Computed values

At the r²SCAN+rVV10 level, SrCa2Mn6P6 (space group R-3) shows a cell volume V (hexagonal axes) of 892.3 Å³, a number of atoms in the cell of 45 and a volume per atom of 19.83 Å³.
At the r2SCAN meta-GGA level, Al6P2As3Sb (space group P-4m2) shows a cell volume V (Z = 1) of 276.7 Å³.
According to r²SCAN+rVV10, MgTe (space group P42/mmc) has a cell volume V (4 atoms) of 130.4 Å³.
According to r²SCAN+D3(BJ), Sb3GaSe4Te2 (space group Cm) has a cell volume V of 559.1 Å³ and a number of formula units Z of 2.
At the MACE-MPA-0 (machine-learned potential) level, Cd3CTe (space group Pmmm) (remark: doubtful: it relaxed to a cell whose proportions differ from the given one's by over 8%) shows a cell volume V (5 atoms) of 115.5 Å³.
According to DFT (PBEsol), ZrVW2N2 (space group Amm2) has a cell volume V of 150.3 Å³ and a number of atoms in the cell of 12.
According to r2SCAN meta-GGA, La2Au3Zn4Ga (space group P-4m2) has a cell volume V of 204.5 Å³, a number of formula units Z of 1 and a volume per atom of 20.45 Å³.
At the r2SCAN meta-GGA level, Li6GeBr8 (space group Fm-3m) shows a cell volume V of 1356 Å³ and a number of atoms in the cell of 60.
At the r²SCAN+rVV10 level, LaIn14As (space group P4/mmm) shows a cell volume V (48 atoms) of 1244 Å³.
At the r2SCAN meta-GGA level, LuB2C (space group Pbam) shows a cell volume V of 161.3 Å³ and a number of formula units Z of 4.
According to rev-vdW-DF2, NaIn2GaI4 (space group P2/m) has a cell volume V (Z = 1) of 308.5 Å³ and a volume per atom of 38.56 Å³.
According to r2SCAN meta-GGA, TiWC2 (space group P-6m2) has a cell volume V (8 atoms) of 84.26 Å³ and a volume per atom of 10.53 Å³.